Simulation summary

| crystal | symmetry | case | experiment | method | remark | result |
|---|---|---|---|---|---|---|
| Re4S4Te3Se | #160 | +1% isotropic strain within the (0001) plane | - | DFT-r2SCAN | doubtful: the gap is so narrow that the bands may be crossed or inverted | calculated band gap 0.13 eV |
| ordered In0.8Ga0.2As | #82 | - | In0.8Ga0.2As (alloy, F-43m): band gap 0.51 eV (film, 300 K, direct; epitaxial single crystal on (100) GaAs, n = 1e17-1e18 cm-3, electroreflectance) | DFT-HSE06 | - | calculated lowest direct bandgap 0.527 eV |
| Zr8OsRu | P-1 | - | - | DFT-PBEsol | - | formation energy -0.25 eV per atom |
| YHfRu2 | #123 | - | - | DFT-r2SCAN | - | Y-site V_zz -3.24 ×10²¹ V/m²; (V_xx − V_yy)/V_zz at the Y site 0.00; Hf-site V_zz 5.38 ×10²¹ V/m²; (V_xx − V_yy)/V_zz at the Hf site 0.00; Hf NQCC (absolute value) 438 MHz; position of the highest-frequency peak in the hafnium NQR spectrum 93.9 MHz |
| FeTa2O6 | #12 | - | FeTa2O6 (P42/mnm): ordered moment 4.08 μB (for Fe) | Hartree-Fock | - | maximum local spin moment 3.833 μ_B |
| B19 TiAu | Pmma | at 2.5 GPa | - | PBEsol+DMFT | - | largest lasting magnetic moment of any d shell in the paramagnetic regime 0.480 μ_B; largest unscreened (instantaneous) d-shell local moment 1.721 μ_B; quasi-particle mass in units of the bare band mass 1.510 |
| SrCd6Zn4 | #187 | - | - | r2SCAN+rVV10+SOC | - | density of electronic states g(E) within roughly 0.4 eV on either side of the Fermi level 0.270 states/eV per atom |
| SnGe2Te3 | #156 | - | - | r2SCAN+rVV10 | - | mass per unit volume 6.02 g/cm3; E_compound − E_competing phases 39 meV/atom; atomization energy per atom 3.28 eV per atom; D(E_F) 0.08 per eV per atom |
| CaLaFeTiO6 | Pc | at 300 K | - | r2SCAN+U | - | third-order force as a percentage of the second-order force for classical thermal displacements 14; percent of heat-carrying phonon scattering due to four-phonon processes 6; percent of lattice heat conduction due to interband phonon tunneling 20 |
| La3Ce2PuN6 | #12 | - | - | DFT-r2SCAN | - | PDOS(E_F) of nitrogen 2p orbitals per eV per atom of N 0.037 |
| Sc2Se | P-3m1 | - | - | DFT-r2SCAN | - | Sc-site V_zz -1.09 ×10²¹ V/m²; (V_xx − V_yy)/V_zz at the Sc site 0.00; Sc NQCC (absolute value) 5.78 MHz; position of the highest-frequency peak in the scandium NQR spectrum 1.24 MHz; Se-site V_zz 3.64 ×10²¹ V/m²; (V_xx − V_yy)/V_zz at the Se site 0.00 |
| Dy4NiGa12 | #229 | - | - | DFT-r2SCAN | - | electron–phonon mass-enhancement parameter λ 0.25; partial λ of the lowest three phonon branches relative to λ_tot 15 %; SC transition temperature with 4f magnetism ignored 0.00 K; anisotropic-gap critical temperature with the 4f electrons treated as non-magnetic 0.00 K; γ (with electron-phonon mass enhancement) 9.3 mJ/(K² mol of formula units); total density of states at E_F (spin up + spin down) 0.18 per eV per atom |